First-principles data

Within r2SCANh, Lu$_{2}$Ba$_{2}$O$_{5}$ [Ima2] is found to have a magnetic moment of 0.00 μB per formula unit. Mg4MnCd3S4Te4 [Cm] was studied in TPSSh (remark: another spin order may be lower), where its magnetic moment equals 5.00 μB per formula unit. Within r2SCAN meta-GGA, La32O31Se8S16F [Pmm2] is found to have a total spin moment per formula unit of 0.00 μB. Within r2SCAN meta-GGA, CaVOF4 [Fdd2] (remark: another spin order may be lower) is found to have a total magnetic moment of 1.00 μB per formula unit. Ga$_{4}$RhNi$_{3}$ [P4/mmm] was studied in DFT (PBEsol), where its total spin moment equals 0.00 μB per formula unit. ZnIn2Se4 [I-4] was studied in r2SCAN+rVV10, where its net magnetic moment equals 0.00 μB per formula unit. Within r2SCAN meta-GGA, gamma′-AlNi$_{3}$ is found to have a magnetic moment per formula unit of 0.88 μB. Mg17Gd2Tc4 [I-42m] was studied in PBE+U (remark: another spin order may be lower), where its magnetic moment equals 14.21 μB per formula unit. Zn$_{4}$FePtScLa [Amm2] was studied in HSE06 hybrid DFT (remark: another spin order may be lower), where its net magnetic moment per formula unit equals 2.74 μB. Within DFT (PBEsol), Cu$_{2}$AgCo$_{2}$ [I4mm] (remark: another spin order may be lower) is found to have a net moment of 3.04 μB/formula unit. Within r2SCAN meta-GGA, SnGeSi4 [P-3m1] is found to have a total magnetic moment of 0.00 μB per formula unit. Within r2SCAN meta-GGA, PtI$_{2}$ [Pmna] is found to have a net moment of 0.00 μB/formula unit. SnPbBa [P2$_{1}$/m] was studied in r2SCAN+rVV10, where its net magnetic moment equals 0.00 μB per formula unit. Within LAK, Ca$_{3}$Sr$_{5}$Si$_{4}$ [Pm] is found to have a net magnetic moment of 0.00 μB per formula unit. Ti$_{8}$Nd$_{6}$O$_{25}$ [P-1] was studied in r2SCAN meta-GGA (remark: 4f moments left out), where its total magnetic moment equals 0.00 μB per formula unit. Within r2SCAN+rVV10, Sn$_{2}$ZrSe$_{6}$ [P-31m] is found to have a net moment per formula unit of 0.00 μB.